When Ge2Ga2Te5 [P-3m1] is calculated with rev-vdW-DF2, the volume of the unit cell (9 atoms) is 244.5 Å³.